Calculated properties

Calculations on BeHgSi$_2$P$_4$ (I-4) with HSE yield a cell volume of 299.8 Å³ and a number of atoms in the cell of 16.
Calculations on CsCl-type MgAu with GGA-PBE yield a cell volume of 36.12 Å³ and a number of atoms in the cell of 2.
With r²SCAN, we obtain for Zr2SiAsS2 (P-4m2) a cell volume (6 atoms) of 105.8 Å³ and a volume per atom of 17.64 Å³.
Calculations on LiYH$_4$ (Pban) with HSEsol yield a cell volume of 381.2 Å³ and a number of atoms in the cell of 36.
With r²SCAN, we obtain for RbPd$_2$Tl$_2$ (I4/mmm) a cell volume of 263.9 Å³ and a number of formula units Z of 2.
With r²SCAN, we obtain for In2SiS (R-3m) a cell volume (hexagonal axes) of 261.7 Å³ and a number of atoms in the cell of 12.
With PET-OMat-S (machine-learned potential), we obtain for LuRh2Ni (P4/mmm) a cell volume of 60.96 Å³, a number of atoms in the cell of 4 and a volume per atom of 15.24 Å³.
Calculations on stishovite (silica) (P4$_2$/mnm) with WC yield a cell volume of 47.49 Å³ and a number of atoms in the cell of 6.
Calculations on KCs$_3$I$_4$ (Cmmm) with HSE yield a cell volume of 900.3 Å³ and a number of formula units Z of 2.
With GGA-PBE, we obtain for K$_3$TaNb$_2$O$_9$ (P4mm) a cell volume of 199.3 Å³, a number of atoms in the cell of 15 and a volume per atom of 13.28 Å³.
Calculations on Rb$_2$MnCl$_5$Br (I4mm) with GGA-PBEsol yield a cell volume (Z = 2) of 483.6 Å³.
Calculations on Mg$_2$ScWS$_5$O (P1) with HSE yield a cell volume of 184.2 Å³ and a number of atoms in the cell of 10.
With r²SCAN+rVV10, we obtain for Ba$_2$RhAu (P6$_3$/mmc) a cell volume (Z = 2) of 302.6 Å³.
With GGA-PBE, we obtain for Ag$_3$CdNiSe$_4$ (P-43m) a cell volume (Z = 1) of 228.6 Å³.
Calculations on CsSbS$_6$ (P2$_1$/c) with r²SCAN+rVV10 yield a cell volume (Z = 4) of 913.3 Å³.
Calculations on Mg3PtSi3Ge2 (P-62m) with r²SCAN-L yield a cell volume (Z = 1) of 154.6 Å³.
Calculations on 3R-NbS2 (R3m) with PBE+D3(BJ) yield a cell volume (hexagonal axes) of 166.1 Å³ and a number of atoms in the cell of 9.
With r²SCAN, we obtain for ScW$_2$ (Fd-3m) a cell volume (24 atoms) of 441.4 Å³ and a volume per atom of 18.39 Å³.
With rev-vdW-DF2, we obtain for Cs$_4$Sn$_4$BrCl$_{11}$ (Pm) a cell volume of 661.2 Å³ and a number of atoms in the cell of 20.
With r²SCAN, we obtain for ZrTi$_{35}$N$_{42}$ (P1) a cell volume of 794.0 Å³, a number of atoms in the cell of 78 and a volume per atom of 10.18 Å³.
With BEEF-vdW, we obtain for CoNiF$_2$Br$_2$ (Pm) a cell volume of 120.9 Å³, a number of formula units Z of 1 and a volume per atom of 20.15 Å³.
Calculations on CsSnIBr$_2$ (P4/mmm) with GGA-PBEsol yield a cell volume of 206.4 Å³ and a number of formula units Z of 1.
Calculations on BaSr$_5$N$_3$H$_3$ (P31m) with r²SCAN yield a cell volume of 241.9 Å³, a number of formula units Z of 1 and a volume per atom of 20.16 Å³.
With PET-OMAD-S (machine-learned potential), we obtain for Ta2W3C2N3 (P3m1) a cell volume of 104.5 Å³ and a number of formula units Z of 1.